DFT results

Within r2SCAN+rVV10, TlBiSnCl6 (space group P4_2nm, tetragonal) is found to have an electric field gradient V_zz at Sn of -2.56 ×10²¹ V/m² and an electric field gradient asymmetry η at the tin nucleus of 0.30.